Calculated properties

Pd3Bi2S2 (space group C2/m) was studied in HSE06+SOC, where its intrinsic Seebeck coefficient along the least conductive principal axis at 300 K equals -4 μV/K, its intrinsic Seebeck coefficient along the least conductive principal axis at 600 K equals -7 μV/K and its intrinsic Seebeck coefficient along the least conductive principal axis at 900 K equals -7 μV/K.
Within HSE06+SOC, indium(III) telluride (In2Te3) (space group I41md) is found to have a Seebeck coefficient S of the undoped material at 900 K of -103 μV/K.
Tm2NiAs2 (space group P63/mmc) was studied in r²SCAN+SOC (remark: The undoped crystal's own electrons and holes change the coefficient by 10 μV/K or more up to 10²¹ per cm³ at 300 K, up to 10²¹ at 600 K and up to 10²¹ at 900 K, and the second set's often at heavier doping and lower temperature too. Those values, of which some even have their sign reversed, hang on the overlap, and on giving electrons and holes the same relaxation time. r2SCAN can close a real gap. In the DFT code and without spin-orbit coupling, HSE06 gives these bands no gap), where its Seebeck coefficient S of the undoped material at 300 K equals -10 μV/K, its Seebeck coefficient S of the undoped material at 600 K equals -19 μV/K and its Seebeck coefficient S of the undoped material at 900 K equals -25 μV/K.
AgBi2S3Cl (space group P21/m) was studied in r²SCAN+SOC (remark: The undoped crystal's own electrons and holes change the coefficient by 10 μV/K or more up to 10¹⁸ per cm³ at 600 K and up to 10¹⁹ at 900 K, and the second set's often at heavier doping and lower temperature too. Those values hang on the gap, and on giving electrons and holes the same relaxation time. r2SCAN usually makes a gap too narrow. HSE06 gives these bands a gap of 1.16 eV), where its intrinsic S(600 K) along the σ_max axis equals -252 μV/K, its intrinsic S(900 K) along the σ_max axis equals -133 μV/K, its intrinsic Seebeck coefficient along the second most conductive axis at 600 K equals 280 μV/K, its intrinsic Seebeck coefficient along the second most conductive axis at 900 K equals 276 μV/K, its intrinsic Seebeck coefficient along the least conductive principal axis at 600 K equals 310 μV/K and its intrinsic Seebeck coefficient along the least conductive principal axis at 900 K equals 340 μV/K.
Tl4O3 (space group P21/m) was studied in HSE06+SOC, where its intrinsic S(600 K) along the σ_max axis equals -642 μV/K, its intrinsic S(900 K) along the σ_max axis equals -457 μV/K, its intrinsic Seebeck coefficient along the second most conductive axis at 600 K equals -540 μV/K, its intrinsic Seebeck coefficient along the second most conductive axis at 900 K equals -440 μV/K, its intrinsic Seebeck coefficient along the least conductive principal axis at 600 K equals -401 μV/K and its intrinsic Seebeck coefficient along the least conductive principal axis at 900 K equals -335 μV/K.
La2BiO5 (space group P21/c) was studied in HSE06+SOC, where its Seebeck coefficient S of the undoped material at 300 K equals -9 μV/K, its Seebeck coefficient S of the undoped material at 600 K equals -5 μV/K and its Seebeck coefficient S of the undoped material at 900 K equals -6 μV/K.
Within HSE06+SOC, BiSbTe3 (space group P2/m) is found to have an intrinsic S(300 K) along the σ_max axis of 45 μV/K, an intrinsic S(600 K) along the σ_max axis of 10 μV/K, an intrinsic Seebeck coefficient along the second most conductive axis at 300 K of 45 μV/K and an intrinsic Seebeck coefficient along the second most conductive axis at 600 K of 13 μV/K.
Sr2Ca3Sb4 (space group P21/c) was studied in r²SCAN+SOC (remark: The undoped crystal's own electrons and holes change the coefficient by 10 μV/K or more up to 10¹⁸ per cm³ at 300 K, up to 10²⁰ at 600 K and up to 10²⁰ at 900 K, and the second set's often at heavier doping and lower temperature too. Those values, of which some even have their sign reversed, hang on the gap, and on giving electrons and holes the same relaxation time. r2SCAN usually makes a gap too narrow. HSE06 gives these bands a gap of 0.52 eV), where its intrinsic Seebeck coefficient along the least conductive principal axis at 300 K equals 197 μV/K, its intrinsic Seebeck coefficient along the least conductive principal axis at 600 K equals 105 μV/K and its intrinsic Seebeck coefficient along the least conductive principal axis at 900 K equals 85 μV/K.
Within r²SCAN+SOC, PrBi2O4Cl (space group P4/mmm) is found to have a Seebeck coefficient S of the undoped material at 900 K of -578 μV/K.
ZrPtGe (space group Pnma) was studied in HSE06+SOC, where its Seebeck coefficient S of the undoped material at 300 K equals -25 μV/K, its Seebeck coefficient S of the undoped material at 600 K equals -25 μV/K and its Seebeck coefficient S of the undoped material at 900 K equals -24 μV/K.
Within HSE06+SOC, ordered HgTe0.5Se0.25S0.25 (space group I-42m) is found to have an undoped a-axis Seebeck coefficient at 300 K of -77 μV/K, an undoped a-axis Seebeck coefficient at 600 K of -64 μV/K, an undoped a-axis Seebeck coefficient at 900 K of -53 μV/K, a S_c (undoped, 300 K) of 27 μV/K, a S_c (undoped, 600 K) of -32 μV/K and a S_c (undoped, 900 K) of -48 μV/K.
HfGeTe (space group P4/nmm) was studied in r²SCAN+SOC (remark: The undoped crystal's own electrons and holes change the coefficient by 10 μV/K or more up to 10²¹ per cm³ at 300 K, up to 10²¹ at 600 K and up to 10²¹ at 900 K, and the second set's often at heavier doping and lower temperature too. Those values, of which some even have their sign reversed, hang on the overlap, and on giving electrons and holes the same relaxation time. r2SCAN can close a real gap. HSE06 gives these bands no gap), where its Seebeck coefficient S of the undoped material at 600 K equals -5 μV/K and its Seebeck coefficient S of the undoped material at 900 K equals -1 μV/K.
Within r²SCAN+SOC, CuIn2AsS2 (space group I-4m2) (remark: The undoped crystal's own electrons and holes change the coefficient by 10 μV/K or more up to 10¹⁹ per cm³ at 300 K, up to 10²⁰ at 600 K and up to 10²⁰ at 900 K, and the second set's often at heavier doping and lower temperature too. Those values, of which some even have their sign reversed, hang on the overlap, and on giving electrons and holes the same relaxation time. r2SCAN can close a real gap) is found to have a Seebeck coefficient S of the undoped material at 600 K of -51 μV/K and a Seebeck coefficient S of the undoped material at 900 K of -56 μV/K.
YSc3S6 (space group P21/m) was studied in r²SCAN+SOC (remark: The undoped crystal's own electrons and holes change the coefficient by 10 μV/K or more up to 10¹⁸ per cm³ at 900 K, and the second set's often at heavier doping and lower temperature too. Those values hang on the gap, and on giving electrons and holes the same relaxation time. r2SCAN usually makes a gap too narrow. HSE06 gives these bands a gap of 1.55 eV), where its Seebeck coefficient S of the undoped material at 600 K equals 124 μV/K and its Seebeck coefficient S of the undoped material at 900 K equals 71 μV/K.
Within r²SCAN+SOC, ordered InSb0.5P0.5 (space group I-42d) (remark: The undoped crystal's own electrons and holes change the coefficient by 10 μV/K or more up to 10¹⁸ per cm³ at 600 K and up to 10¹⁹ at 900 K, and the second set's often at heavier doping and lower temperature too. Those values, of which some even have their sign reversed, hang on the gap, and on giving electrons and holes the same relaxation time. r2SCAN usually makes a gap too narrow. HSE06 gives these bands a gap of 0.69 eV) is found to have an undoped a-axis Seebeck coefficient at 300 K of -557 μV/K, an undoped a-axis Seebeck coefficient at 600 K of -273 μV/K, an undoped a-axis Seebeck coefficient at 900 K of -181 μV/K, a S_c (undoped, 300 K) of -491 μV/K, a S_c (undoped, 600 K) of -265 μV/K and a S_c (undoped, 900 K) of -175 μV/K.
Within HSE06+SOC, BiPd2O4 (space group P-1) is found to have an intrinsic S(300 K) along the σ_max axis of 769 μV/K, an intrinsic S(600 K) along the σ_max axis of 471 μV/K, an intrinsic S(900 K) along the σ_max axis of 355 μV/K, an intrinsic Seebeck coefficient along the second most conductive axis at 300 K of -875 μV/K, an intrinsic Seebeck coefficient along the second most conductive axis at 600 K of -525 μV/K and an intrinsic Seebeck coefficient along the second most conductive axis at 900 K of -397 μV/K.